First-principles data

| crystal | symmetry | theory | result |
|---|---|---|---|
| orthorhombic WTe2 | Pmn21, #31 | PBE+D3(BJ) | unit-cell volume 294.2 Å³; number of atoms in the cell 12 |
| cubic NaBaHgSb | F-43m, #216 | PET-OMAD-S (machine-learned potential) | unit-cell volume 498.2 Å³; number of formula units Z 4; volume per atom 31.14 Å³ |
| TiTaNb | I4mm | DFT-PBE | unit-cell volume (Z = 2) 107.0 Å³; volume per atom 17.84 Å³ |
| orthorhombic ordered Ta0.25Nb0.75Pt2 | Immm, #71 | DFT-PBEsol | unit-cell volume 382.5 Å³; number of atoms in the cell 24 |
| CsC8 | P6/mmm | optB86b-vdW | unit-cell volume 127.9 Å³; number of formula units Z 1 |
| CsHgScF6 | P312 | DFT-r2SCAN | unit-cell volume 189.4 Å³; number of formula units Z 1 |
| orthorhombic ScGaAlN3 | Cmcm, #63 | SevenNet-l3i5 (machine-learned potential) | unit-cell volume 241.9 Å³; number of formula units Z 4 |
| tetragonal Lu2Pd2Pb | P4/mbm, #127 | DFT-r2SCAN | unit-cell volume 212.8 Å³; number of atoms in the cell 10; volume per atom 21.28 Å³ |
| tetragonal BeMgSi2As4 | I-42m, #121 | r2SCAN0 | unit-cell volume (16 atoms) 331.4 Å³ |
| CsBaCrF6 | P3m1 | r2SCAN+U | unit-cell volume (9 atoms) 140.8 Å³ |
| ZrTiSe2Te2 | P-3m1 | r2SCAN+rVV10 | unit-cell volume 156.8 Å³; number of formula units Z 1 |
| orthorhombic SrSi | Cmcm, #63 | PET-OMAD-S (machine-learned potential) | unit-cell volume 213.8 Å³; number of atoms in the cell 8; volume per atom 26.73 Å³ |